Computed values

At the r²SCAN shifted to the HSE06 gap level, monoclinic Sr2AgAuO4 (C2/m, #12) shows a zero-frequency electronic refractive index of 2.30, a high-frequency relative permittivity of 5.28, a RI at 589 nm of 2.48, a double refraction at long wavelengths of 0.497, a refractive-index anisotropy at 589 nm of 0.723 and a V_d of 7.0.
According to r²SCAN+rVV10, a tetragonal ZrS (001)/cubic ZnS (100) stack has a minimum distance across the interface d_min of 2.49 Å and a potential step due to the interface dipole of -0.742 eV.
According to r2SCAN meta-GGA, cubic In3GaP4 (P-43m, #215) (at T = 600 K) has a phonon frequency at which cumulative κ_lat reaches 50% of the total of 50 cm⁻¹ and a phonon frequency at which cumulative κ_lat reaches 90% of the total of 97 cm⁻¹.
According to r²SCAN+rVV10, PuBr3·6H2O (P2/c) has an average QTAIM atomic volume of Pu of 18.4 Å^3, an average QTAIM atomic volume of O of 17.6 Å^3, an average QTAIM atomic volume of H of 2.2 Å^3 and an average QTAIM atomic volume of Br of 40.0 Å^3.
At the r2SCAN meta-GGA level, monoclinic Ba2Sr2BeO5 (C2/m, #12) shows an atomic volume of 16.3 Å³/atom.
According to r²SCAN+rVV10, triclinic Na2AgCeBr8 (P-1, #2) has a 4d orbital population per Ag atom (occupied states) of 9.6, a band center ε_4d − E_VBM of occupied Ag states of -3.39 eV, a 5d orbital population per Ce atom (occupied states) of 2.0, a 4f orbital population per Ce atom (occupied states) of 1.0, a band center ε_4f − E_VBM of occupied Ce states of -1.41 eV and a 4p orbital population per Br atom (occupied states) of 5.4.
According to r2SCAN meta-GGA, orthorhombic Fe2Pt (Immm, #71) has a small-sphere absorption in water over the 400–700 nm range of 14 μm²/μm³ and a small-sphere absorption in water over the 700–1350 nm range of 4.9 μm²/μm³.
At the HSE06 hybrid DFT level, Cd8GeSi3O16 (C222) shows a calculated band gap including spin-orbit coupling of 3.07 eV, a density of 6.08 g/cm³ and an E_hull (compound itself excluded from the hull) of 11 meV per atom.
According to r²SCAN+rVV10 shifted to the HSE06 gap, triclinic C14H12N2O4Pb (P-1, #2) has a zero-frequency electronic refractive index of 1.87, a high-frequency relative permittivity of 3.50, a RI at 589 nm of 1.94, a double refraction at long wavelengths of 0.394, a refractive-index anisotropy at 589 nm of 0.449 and a V_d of 17.
According to r2SCAN meta-GGA, trigonal RbK3Mo2O8 (P-3m1, #164) has a 2p orbital population per O atom (occupied states) of 4.9 and a band center ε_2p − E_VBM of occupied O states of -1.22 eV.
At the HSE06 hybrid DFT level, Ruddlesden-Popper SrLa2Al2O7 shows a calculated band gap of 4.36 eV.
According to r2SCAN meta-GGA, tetragonal CaCoRhSi2 (I-4m2, #119) has a 3d orbital population per Co atom (occupied states) of 8.0, a barycentre of the filled part of the Co 3d band referenced to the Fermi energy of -1.81 eV, a 4d orbital population per Rh atom (occupied states) of 8.5, a barycentre of the filled part of the Rh 4d band referenced to the Fermi energy of -3.55 eV, a 3p orbital population per Si atom (occupied states) of 3.1 and a barycentre of the filled part of the Si 3p band referenced to the Fermi energy of -3.60 eV.